Calculated properties

compound & symmetry & method & G-modulus [GPa] & Young's modulus (Y) [GPa] \\
\hline
orthorhombic HgCsSbTe$_{3}$ & #31 & r2SCAN & 6 & 16 \\